Computed values

When Ta2Co in I4/mcm is calculated with PBEsol with spin–orbit coupling, the square root of the mean-square Fermi velocity is 0.29 ×10⁶ m/s, the logarithmic average phonon frequency ω_log is 16 meV, the Allen–Dynes root-mean-square phonon frequency ω_2 is 19 meV, the electron-phonon coupling constant λ times mean square phonon energy is 170 meV², the phonon energy at which the cumulative electron-phonon coupling λ(ω) reaches half its total is 14 meV and the ħω_max is 41 meV.

When AlB2-type ScB2 is calculated with r2SCAN, the square root of the mean-square Fermi velocity is 0.65 ×10⁶ m/s, the logarithmic average phonon frequency ω_log is 54 meV, the Allen–Dynes root-mean-square phonon frequency ω_2 is 61 meV, the electron-phonon coupling constant λ times mean square phonon energy is 1200 meV², the phonon energy at which the cumulative electron-phonon coupling λ(ω) reaches half its total is 60 meV and the ħω_max is 99 meV.

When SrPdIn4 in Cmcm, orthorhombic is calculated with r2SCAN, the square root of the mean-square Fermi velocity is 0.81 ×10⁶ m/s, the logarithmic average phonon frequency ω_log is 8.9 meV, the Allen–Dynes root-mean-square phonon frequency ω_2 is 11 meV, the electron-phonon coupling constant λ times mean square phonon energy is 48 meV², the phonon energy at which the cumulative electron-phonon coupling λ(ω) reaches half its total is 8.8 meV and the ħω_max is 23 meV.

When SrHg2In2 in I4/mmm, tetragonal is calculated with r2SCAN, the square root of the mean-square Fermi velocity is 0.98 ×10⁶ m/s, the logarithmic average phonon frequency ω_log is 5.8 meV, the Allen–Dynes root-mean-square phonon frequency ω_2 is 8.2 meV, the electron-phonon coupling constant λ times mean square phonon energy is 41 meV², the phonon energy at which the cumulative electron-phonon coupling λ(ω) reaches half its total is 4.5 meV and the ħω_max is 18 meV.